Computed values

## CuDy3SiS7 (P63)
r2SCAN results
bulk over shear modulus: 1.94
longitudinal sound speed: 4.79 km/s
transverse sound speed: 2.65 km/s
mean sound speed: 2.95 km/s
Debye temperature: 324 K
minimum lattice thermal conductivity: 0.76 W/(m K)

## BiK3S3 (P213)
r²SCAN+rVV10 results
bulk over shear modulus: 1.69
longitudinal sound speed: 3.16 km/s
transverse sound speed: 1.82 km/s
mean sound speed: 2.02 km/s
Debye temperature: 195 K
minimum lattice thermal conductivity: 0.40 W/(m K)

## PdK3H5 (P4/mbm)
r2SCAN results
bulk over shear modulus: 1.83
longitudinal sound speed: 3.65 km/s
transverse sound speed: 2.05 km/s
mean sound speed: 2.28 km/s
Debye temperature: 263 K
minimum lattice thermal conductivity: 0.64 W/(m K)

## Al2Se3 (I41md)
r²SCAN+rVV10 results
bulk over shear modulus: 1.61
longitudinal sound speed: 3.91 km/s
transverse sound speed: 2.28 km/s
mean sound speed: 2.52 km/s
Debye temperature: 250 K
minimum lattice thermal conductivity: 0.52 W/(m K)

## Pb3(SeO3)2Cl2 (C2/c)
r2SCAN results
bulk over shear modulus: 1.71
longitudinal sound speed: 2.94 km/s
transverse sound speed: 1.69 km/s
mean sound speed: 1.87 km/s
Debye temperature: 209 K
minimum lattice thermal conductivity: 0.49 W/(m K)

## PtK2C2 (P-3m1)
r2SCAN results
bulk over shear modulus: 2.20
longitudinal sound speed: 4.09 km/s
transverse sound speed: 2.18 km/s
mean sound speed: 2.43 km/s
Debye temperature: 252 K
minimum lattice thermal conductivity: 0.57 W/(m K)

## Sc3CSe (Cmcm)
r2SCAN results
bulk over shear modulus: 1.45
longitudinal sound speed: 6.53 km/s
transverse sound speed: 3.91 km/s
mean sound speed: 4.33 km/s
Debye temperature: 499 K
minimum lattice thermal conductivity: 1.2 W/(m K)

## Na3B6O10Br (Pnma)
r2SCAN results
bulk over shear modulus: 1.40
longitudinal sound speed: 5.86 km/s
transverse sound speed: 3.54 km/s
mean sound speed: 3.92 km/s
Debye temperature: 511 K
minimum lattice thermal conductivity: 1.4 W/(m K)

## Zn2BaF6 (C2/m)
r2SCAN results
bulk over shear modulus: 2.76
longitudinal sound speed: 4.31 km/s
transverse sound speed: 2.13 km/s
mean sound speed: 2.39 km/s
Debye temperature: 283 K
minimum lattice thermal conductivity: 0.75 W/(m K)

## Sr2Au2In3 (C2/m)
r2SCAN results
remark: metallic, and in good metals electrons carry most of the heat
bulk over shear modulus: 2.58
longitudinal sound speed: 3.05 km/s
transverse sound speed: 1.54 km/s
mean sound speed: 1.73 km/s
Debye temperature: 173 K
minimum lattice thermal conductivity: 0.38 W/(m K)

## Ga3AuY2 (P3m1)
r2SCAN results
remark: metallic, and in good metals electrons carry most of the heat
bulk over shear modulus: 1.61
longitudinal sound speed: 4.49 km/s
transverse sound speed: 2.62 km/s
mean sound speed: 2.90 km/s
Debye temperature: 315 K
minimum lattice thermal conductivity: 0.72 W/(m K)

## La3Pd3Al8 (C2/m)
r2SCAN results
remark: metallic, and in good metals electrons carry most of the heat
bulk over shear modulus: 2.06
longitudinal sound speed: 5.11 km/s
transverse sound speed: 2.77 km/s
mean sound speed: 3.09 km/s
Debye temperature: 340 K
minimum lattice thermal conductivity: 0.81 W/(m K)

## RhNi2MgC (P4/mmm)
r2SCAN results
remark: metallic, and in good metals electrons carry most of the heat
bulk over shear modulus: 2.53
longitudinal sound speed: 6.34 km/s
transverse sound speed: 3.23 km/s
mean sound speed: 3.62 km/s
Debye temperature: 476 K
minimum lattice thermal conductivity: 1.4 W/(m K)

## Zn3Au2NiSc3 (P-62m)
r2SCAN results
remark: metallic, and in good metals electrons carry most of the heat
bulk over shear modulus: 3.64
longitudinal sound speed: 4.23 km/s
transverse sound speed: 1.90 km/s
mean sound speed: 2.14 km/s
Debye temperature: 246 K
minimum lattice thermal conductivity: 0.67 W/(m K)

## MoCsHP2O9 (P21/c)
r2SCAN results
bulk over shear modulus: 1.81
longitudinal sound speed: 3.31 km/s
transverse sound speed: 1.87 km/s
mean sound speed: 2.08 km/s
Debye temperature: 248 K
minimum lattice thermal conductivity: 0.63 W/(m K)

## Zr3Sr4O10 (I4/mmm)
r2SCAN results
bulk over shear modulus: 1.75
longitudinal sound speed: 7.05 km/s
transverse sound speed: 4.01 km/s
mean sound speed: 4.46 km/s
Debye temperature: 542 K
minimum lattice thermal conductivity: 1.4 W/(m K)

## Li2SiF6 (P321)
r2SCAN results
bulk over shear modulus: 1.71
longitudinal sound speed: 5.63 km/s
transverse sound speed: 3.23 km/s
mean sound speed: 3.58 km/s
Debye temperature: 502 K
minimum lattice thermal conductivity: 1.5 W/(m K)

## Cu2Ti2GeSiAs2 (P-4m2)
r2SCAN results
remark: metallic, and in good metals electrons carry most of the heat
bulk over shear modulus: 1.72
longitudinal sound speed: 5.85 km/s
transverse sound speed: 3.35 km/s
mean sound speed: 3.72 km/s
Debye temperature: 451 K
minimum lattice thermal conductivity: 1.2 W/(m K)

## InSr4Ba (P4/mmm)
r2SCAN results
remark: metallic, and in good metals electrons carry most of the heat
bulk over shear modulus: 1.34
longitudinal sound speed: 2.93 km/s
transverse sound speed: 1.79 km/s
mean sound speed: 1.98 km/s
Debye temperature: 160 K
minimum lattice thermal conductivity: 0.27 W/(m K)

## PtS2Cl2 (C2/m)
r²SCAN+rVV10 results
bulk over shear modulus: 1.62
longitudinal sound speed: 3.71 km/s
transverse sound speed: 2.16 km/s
mean sound speed: 2.40 km/s
Debye temperature: 260 K
minimum lattice thermal conductivity: 0.59 W/(m K)

## PbCdRbCs (P21/m)
r2SCAN results
bulk over shear modulus: 2.11
longitudinal sound speed: 1.97 km/s
transverse sound speed: 1.06 km/s
mean sound speed: 1.19 km/s
Debye temperature: 99 K
minimum lattice thermal conductivity: 0.18 W/(m K)

## Lu2TiO5 (Pnma)
r2SCAN results
bulk over shear modulus: 2.08
longitudinal sound speed: 5.75 km/s
transverse sound speed: 3.11 km/s
mean sound speed: 3.48 km/s
Debye temperature: 443 K
minimum lattice thermal conductivity: 1.2 W/(m K)

## Tl2Ni(H2P2O7)2·2H2O (P-1)
r²SCAN+U+rVV10 results
bulk over shear modulus: 2.08
longitudinal sound speed: 3.23 km/s
transverse sound speed: 1.75 km/s
mean sound speed: 1.95 km/s
Debye temperature: 259 K
minimum lattice thermal conductivity: 0.74 W/(m K)

## CsB3H8 (Cmcm)
r2SCAN results
bulk over shear modulus: 1.89
longitudinal sound speed: 3.01 km/s
transverse sound speed: 1.67 km/s
mean sound speed: 1.87 km/s
Debye temperature: 245 K
minimum lattice thermal conductivity: 0.69 W/(m K)

## Cu3Rb3As2 (R-3m)
r²SCAN+rVV10 results
bulk over shear modulus: 2.42
longitudinal sound speed: 2.99 km/s
transverse sound speed: 1.54 km/s
mean sound speed: 1.73 km/s
Debye temperature: 173 K
minimum lattice thermal conductivity: 0.38 W/(m K)

## GaNb2 (I4/mcm)
r2SCAN results
remark: metallic, and in good metals electrons carry most of the heat
bulk over shear modulus: 1.60
longitudinal sound speed: 6.29 km/s
transverse sound speed: 3.67 km/s
mean sound speed: 4.07 km/s
Debye temperature: 471 K
minimum lattice thermal conductivity: 1.1 W/(m K)

## GaZn2AgO4 (I-42m)
r2SCAN results
bulk over shear modulus: 4.88
longitudinal sound speed: 5.30 km/s
transverse sound speed: 2.13 km/s
mean sound speed: 2.41 km/s
Debye temperature: 309 K
minimum lattice thermal conductivity: 0.98 W/(m K)

## Y5GeSe4 (I4/m)
r2SCAN results
remark: metallic, and in good metals electrons carry most of the heat
bulk over shear modulus: 1.67
longitudinal sound speed: 5.00 km/s
transverse sound speed: 2.88 km/s
mean sound speed: 3.20 km/s
Debye temperature: 329 K
minimum lattice thermal conductivity: 0.71 W/(m K)

## VTiO4 (Cmmm)
r²SCAN+U results
bulk over shear modulus: 1.99
longitudinal sound speed: 9.70 km/s
transverse sound speed: 5.32 km/s
mean sound speed: 5.93 km/s
Debye temperature: 816 K
minimum lattice thermal conductivity: 2.4 W/(m K)

## CuScZrS4 (Imma)
r2SCAN results
bulk over shear modulus: 2.24
longitudinal sound speed: 5.93 km/s
transverse sound speed: 3.14 km/s
mean sound speed: 3.51 km/s
Debye temperature: 383 K
minimum lattice thermal conductivity: 0.91 W/(m K)

## Cu3Ho3Sb4 (I-43d)
r2SCAN results
bulk over shear modulus: 1.51
longitudinal sound speed: 4.20 km/s
transverse sound speed: 2.49 km/s
mean sound speed: 2.76 km/s
Debye temperature: 295 K
minimum lattice thermal conductivity: 0.66 W/(m K)

## RhMg11La (C2/m)
r2SCAN results
remark: metallic, and in good metals electrons carry most of the heat
bulk over shear modulus: 1.82
longitudinal sound speed: 5.27 km/s
transverse sound speed: 2.97 km/s
mean sound speed: 3.30 km/s
Debye temperature: 348 K
minimum lattice thermal conductivity: 0.78 W/(m K)